Computed values

formula & symmetry & method & minimum Y–Ru interatomic distance [angstrom] & minimum Y–Pt interatomic distance [angstrom] \\
\hline
Y3Ru2Pt & P4/mmm & r2SCAN meta-GGA & 2.92 & 2.99 \\